Simulation summary

Q: What does MACE-MPA-0 (machine-learned potential) give for PtPdSi<sub>2</sub> (space group Pmc2<sub>1</sub>)?
A: The cell volume is 119.9 Å³ and the number of formula units Z is 2.

Task: estimate the r²SCAN0 result for CuFeS2 (space group I-42d).
Answer: unit-cell volume (Z = 4) 297.3 Å³